Simulation summary

Calculations on Li<sub>4</sub>Nb<sub>3</sub>Mn<sub>3</sub>Te<sub>2</sub>O<sub>16</sub> (space group Cm, No. 8) with DFT-PBE (remark: not the ground state) yield a magnetic moment of 14.0 μB per formula unit.
Calculations on Mn<sub>2</sub>CoSb<sub>2</sub> (space group Ibam, No. 72) with DFT (r2SCAN) yield a magnetic moment of 8.87 μB/formula unit.
With r2SCAN+rVV10, we obtain for TmAgPo<sub>2</sub> (space group P-3m1, No. 164) (remark: 4f moments left out) a total spin moment of 0.00 μB/formula unit.
Calculations on Ta<sub>3</sub>BN (space group Cmcm, No. 63) with r2SCAN+rVV10 yield a magnetic moment of 0.00 μB/formula unit.
With r2SCAN+U, we obtain for Cs<sub>2</sub>NaFeF<sub>6</sub> (space group P-3m1, No. 164) (remark: the magnetic order is undecided) a total magnetic moment per formula unit of 5.0 μB.
With DFT (r2SCAN), we obtain for Ag<sub>2</sub>BeSiTeSe<sub>3</sub> (space group P1, No. 1) a net moment per formula unit of 0.00 μB.
Calculations on Be<sub>6</sub>AsP<sub>3</sub> (space group C2, No. 5) with DFT (r2SCAN) yield a total magnetic moment per formula unit of 0.00 μB.
Calculations on K<sub>2</sub>Li<sub>3</sub>LuO<sub>4</sub> (space group P-1, No. 2) with DFT (r2SCAN) yield a magnetic moment per formula unit of 0.00 μB.
With DFT (r2SCAN), we obtain for VCoGa<sub>8</sub> (space group Fd-3m, No. 227) a total magnetic moment per formula unit of 1.70 μB.
Calculations on VInO<sub>3</sub> (space group R3c, No. 161) with DFT (LDA) yield a magnetic moment per formula unit of 1.99 μB.
With DFT (r2SCAN), we obtain for WAl<sub>5</sub> (space group P6<sub>3</sub>22, No. 182) a total magnetic moment per formula unit of 0.00 μB.
With DFT (r2SCAN), we obtain for Mg<sub>2</sub>CoPd<sub>9</sub> (space group P4/mmm, No. 123) a net magnetic moment of 0.00 μB per formula unit.
With r2SCANh, we obtain for AlSbO<sub>4</sub> (aluminum antimonate) (space group P-42<sub>1</sub>m, No. 113) a total magnetic moment of 0.00 μB per formula unit.
Calculations on Cr3S4-type FeTi<sub>2</sub>S<sub>4</sub> (space group C2/m, No. 12) with DFT (r2SCAN) yield a magnetic moment of 2.15 μB/formula unit.
Calculations on FeSiS<sub>3</sub> (space group R3c, No. 161) with DFT (r2SCAN) yield a net moment per formula unit of 0.00 μB.
Calculations on MgMnO<sub>3</sub> (space group Cmcm, No. 63) with DFT-PBEsol (remark: not the ground state) yield a total spin moment of 3.0 μB per formula unit.
Calculations on Nb<sub>6</sub>MnPd (space group Pm-3, No. 200) with DFT (r2SCAN) yield a net moment of 0.00 μB/formula unit.
With hybrid DFT (HSE06), we obtain for Co<sub>2</sub>Nb<sub>3</sub>Ge<sub>4</sub> (space group C2/m, No. 12) (remark: another spin order may be lower) a magnetic moment of 2.08 μB per formula unit.
With DFT (r2SCAN), we obtain for Ba2Ge3O8 (space group P-3) a net moment per formula unit of 0.00 μB.
With PBEsol+U+SOC, we obtain for BaMoAsO6 (space group P312) (remark: other calculations of this phase find no net moment) a total magnetic moment of 0.99 μB/formula unit.
With DFT-PBEsol, we obtain for Co<sub>2</sub>Ge (dicobalt germanide) (space group P-62m, No. 189) (remark: another spin order may be lower) a magnetic moment of 1.89 μB/formula unit.
Calculations on Mo<sub>4</sub>O<sub>11</sub>Br<sub>2</sub> (space group C2, No. 5) with r2SCAN+rVV10 yield a total magnetic moment per formula unit of 0.00 μB.
With hybrid DFT (HSE06), we obtain for Cd<sub>2</sub>SnGeP<sub>4</sub> (space group I-4, No. 82) a M<sub>tot</sub> of 0.00 μB per formula unit.
Calculations on CsRuTeO<sub>6</sub> (space group Imma, No. 74) with DFT (r2SCAN) yield a net magnetic moment of 0.00 μB/formula unit.
Calculations on AlB2-type CrB2 (space group P6/mmm) with DFT (LDA) yield a total magnetic moment of 0.39 μB per formula unit.
Calculations on VBO<sub>4</sub> (space group I-4, No. 82) with r2SCAN+rVV10 yield a total magnetic moment of 0.00 μB per formula unit.
With hybrid DFT (HSE06), we obtain for LaYO<sub>3</sub> (lanthanum yttrium oxide) (space group Cm, No. 8) a total magnetic moment of 0.00 μB per formula unit.
Calculations on Sc<sub>2</sub>NCl<sub>2</sub> (space group P-3m1, No. 164) with r2SCAN+rVV10 yield a total spin moment of 0.00 μB/formula unit.
Calculations on Ti3VCrN5 (space group R3m) with AM05 (remark: another spin order may be lower) yield a M<sub>tot</sub> of 2.0 μB per formula unit.
Calculations on UCuGa (space group P63/mmc) with TM (remark: other calculations of this phase find no net moment) yield a net moment of 2.66 μB/formula unit.
Calculations on CdPSeS<sub>2</sub> (space group C2/m, No. 12) with rev-vdW-DF2 yield a net magnetic moment of 0.00 μB per formula unit.
With DFT-PBEsol, we obtain for Fe<sub>3</sub>Se<sub>4</sub> (triiron tetraselenide) (space group C2/m, No. 12) (remark: other calculations of this phase find no net moment) a total magnetic moment per formula unit of 2.95 μB.